Simulation summary

We ran r²SCAN+rVV10 shifted to the HSE06 gap on Ga2SbTe4 (P4/nnc) and found that its refractive index n (λ → ∞) is 3.46, its ε_∞ is 12.0, its refractive index n (λ = 589 nm) is 4.29, its Δn (long-wavelength limit) is 0.278, its birefringence value (Δn) at λ = 589 nm is 0.461 and its direct absorption edge (α = 1 μm⁻¹) is 1.56 eV.

We ran r²SCAN+rVV10 shifted to the HSE06 gap on LuRbSe2 (P6_3/mmc) and found that its refractive index n (λ → ∞) is 2.29, its ε_∞ is 5.23, its refractive index n (λ = 589 nm) is 2.42, its Δn (long-wavelength limit) is 0.092, its birefringence value (Δn) at λ = 589 nm is 0.125 and its Abbe no. is 12.

We ran r²SCAN+rVV10 shifted to the HSE06 gap on PaK2Cl6 (C2/m) and found that its refractive index n (λ → ∞) is 1.65, its ε_∞ is 2.73, its refractive index n (λ = 589 nm) is 1.67, its Δn (long-wavelength limit) is 0.009, its birefringence value (Δn) at λ = 589 nm is 0.009 and its Abbe no. is 47.

When Rb2CrSnF6 (C2/m) is calculated with r²SCAN+U shifted to the HSE06 gap, the refractive index n (λ → ∞) is 1.63, the ε_∞ is 2.67, the refractive index n (λ = 589 nm) is 1.67, the Δn (long-wavelength limit) is 0.046, the birefringence value (Δn) at λ = 589 nm is 0.060 and the Abbe no. is 24.

We ran r²SCAN+rVV10 shifted to the HSE06 gap on C10H18N2O6Zn2 (P2_1/c) and found that its refractive index n (λ → ∞) is 1.65, its ε_∞ is 2.73, its refractive index n (λ = 589 nm) is 1.67, its Δn (long-wavelength limit) is 0.094, its birefringence value (Δn) at λ = 589 nm is 0.098 and its Abbe no. is 62.

When TcRbCsF6 (P-31c) is calculated with r²SCAN shifted to the HSE06 gap, the refractive index n (λ → ∞) is 1.46, the ε_∞ is 2.13, the refractive index n (λ = 589 nm) is 1.47, the Δn (long-wavelength limit) is 0.013, the birefringence value (Δn) at λ = 589 nm is 0.014 and the Abbe no. is 64.

When Rb2TeI2Br4 (I4/mmm) is calculated with r²SCAN+rVV10 shifted to the HSE06 gap, the refractive index n (λ → ∞) is 2.31, the ε_∞ is 5.35, the refractive index n (λ = 589 nm) is 2.69, the Δn (long-wavelength limit) is 0.267, the birefringence value (Δn) at λ = 589 nm is 0.581 and the direct absorption edge (α = 1 μm⁻¹) is 2.45 eV.

We ran r²SCAN shifted to the HSE06 gap on AcNa5O4 (C2/m) and found that its refractive index n (λ → ∞) is 1.75, its ε_∞ is 3.08, its refractive index n (λ = 589 nm) is 1.79, its Δn (long-wavelength limit) is 0.040, its birefringence value (Δn) at λ = 589 nm is 0.046 and its Abbe no. is 26.

When NH4HCO2 (Pc) is calculated with r²SCAN+rVV10 shifted to the HSE06 gap, the refractive index n (λ → ∞) is 1.51, the ε_∞ is 2.29, the refractive index n (λ = 589 nm) is 1.53, the Δn (long-wavelength limit) is 0.163, the birefringence value (Δn) at λ = 589 nm is 0.172 and the Abbe no. is 63.

We ran r²SCAN shifted to the HSE06 gap on ULi6S6 (R-3m) and found that its refractive index n (λ → ∞) is 2.16, its ε_∞ is 4.66, its refractive index n (λ = 589 nm) is 2.36, its Δn (long-wavelength limit) is 0.021, its birefringence value (Δn) at λ = 589 nm is 0.023 and its direct absorption edge (α = 1 μm⁻¹) is 2.47 eV.

We ran r²SCAN+U shifted to the HSE06 gap on MgMoF6 (R-3) and found that its refractive index n (λ → ∞) is 1.55, its ε_∞ is 2.39, its refractive index n (λ = 589 nm) is 1.57, its Δn (long-wavelength limit) is 0.010, its birefringence value (Δn) at λ = 589 nm is 0.020 and its direct absorption edge (α = 1 μm⁻¹) is 2.37 eV.

When IrTl2NaCl6 (Fm-3m) is calculated with r²SCAN+rVV10 shifted to the HSE06 gap, the refractive index n (λ → ∞) is 2.00, the ε_∞ is 4.01, the refractive index n (λ = 589 nm) is 2.06, the Abbe no. is 27, the direct absorption edge (α = 1 μm⁻¹) is 3.46 eV and the theoretical absorption onset relative to the band gap is 0.35 eV.

We ran r²SCAN+rVV10 shifted to the HSE06 gap on C14H13N5OZn (P-1) and found that its refractive index n (λ → ∞) is 1.85, its ε_∞ is 3.43, its refractive index n (λ = 589 nm) is 1.92, its Δn (long-wavelength limit) is 0.389, its birefringence value (Δn) at λ = 589 nm is 0.440 and its Abbe no. is 16.

We ran r²SCAN+U shifted to the HSE06 gap on CrRb2F6 (Fm-3m) and found that its refractive index n (λ → ∞) is 1.51, its ε_∞ is 2.27, its refractive index n (λ = 589 nm) is 1.52, its Abbe no. is 43, its direct absorption edge (α = 1 μm⁻¹) is 3.39 eV and its theoretical absorption onset relative to the band gap is 0.04 eV.

We ran r²SCAN shifted to the HSE06 gap on BiCaO2At (I4mm) and found that its refractive index n (λ → ∞) is 2.38, its ε_∞ is 5.65, its refractive index n (λ = 589 nm) is 2.58, its Δn (long-wavelength limit) is 0.171, its birefringence value (Δn) at λ = 589 nm is 0.277 and its direct absorption edge (α = 1 μm⁻¹) is 2.34 eV.

We ran r²SCAN shifted to the HSE06 gap on NpPdCaO6 (P-31c) and found that its refractive index n (λ → ∞) is 2.27, its ε_∞ is 5.17, its refractive index n (λ = 589 nm) is 2.38, its Δn (long-wavelength limit) is 0.270, its birefringence value (Δn) at λ = 589 nm is 0.320 and its Abbe no. is 15.